Calculated properties

- Ca<sub>2</sub>ScTcO<sub>6</sub> in #14: r2SCAN ρλ along the worst axis 399 ×10⁻¹⁶ Ω m², spin polarisation of the current 100 %
- LaBiO<sub>4</sub> in #15, neutral V<sub>Bi</sub>, Bi-rich: r2SCAN defect formation energy (no ionic relaxation) 11.23 eV, change in net magnetic moment 1 μ_B